Calculated properties

InCu3Au4Sn4 (C2/m) was studied in PBEsol, where its unit cell volume equals 456.5 Å³ and its number of atoms in the cell equals 24.
Within HSE06, NaTl2LuF6 (C2/m) is found to have a unit cell volume of 349.6 Å³, a number of atoms in the cell of 20 and a volume per atom of 17.48 Å³.
Ba3SiO5 (tribarium silicate) (P-43m) was studied in HSE06, where its unit cell volume equals 164.7 Å³ and its number of formula units Z equals 1.
Within r2SCAN, Y2AgCuO4 (C2/m) is found to have a unit cell volume (Z = 2) of 253.6 Å³ and a volume per atom of 15.85 Å³.
Within PBE, zinc blende tin carbide (F-43m) is found to have a unit cell volume of 131.7 Å³ and a number of atoms in the cell of 8.
Within vdW-DF3-opt2, CsTmZnTe3 (Cmcm) is found to have a unit cell volume (Z = 4) of 830.4 Å³.
Within r2SCAN, Sc2S3 (scandium(III) sulfide) (Immm) is found to have a unit cell volume (Z = 2) of 215.8 Å³.
Within r2SCAN, Hf4CuSnC2 (P-6m2) is found to have a unit cell volume of 130.8 Å³, a number of formula units Z of 1 and a volume per atom of 16.35 Å³.